Computed values

Q: What does r2SCAN meta-GGA give for orthorhombic La2Pd4Ga5 (space group Fmmm, no. 69)?
A: The energy above hull is 42 meV/atom, the cohesive energy is 4.30 eV/atom, the states at Fermi level is 0.34 per eV per atom, the unenhanced Sommerfeld coefficient is 8.7 mJ/(mol K²) and the density is 8.25 g/cm³.

Q: What does r2SCAN meta-GGA give for tetragonal Rh5Zn4In (space group P4/mmm, no. 123)?
A: The energy above hull is 6 meV/atom, the cohesive energy is 4.01 eV/atom, the states at Fermi level is 0.41 per eV per atom, the unenhanced Sommerfeld coefficient is 9.6 mJ/(mol K²) and the density is 10.63 g/cm³.